Computed values

K2CdSbH (100) [P2_1/m], 14.1 Å thick by HSE06 hybrid DFT → distance between the film's outermost nuclei 12.52 Å, shortest distance between two atoms 1.907 Å